Calculated properties

Task: estimate the r²SCAN with HSE06 band edges result for Gd on Na's site in CsNa8B21O36 (space group I-4) (site 8g at 0.17 0.21 0.26) (remark: further charges may be stable).
Answer: unpaired electrons outside 4f shells (charge +2) 0.00, unpaired electrons outside 4f shells (charge +1) 1 and unpaired electrons outside 4f shells (charge 0) 0.00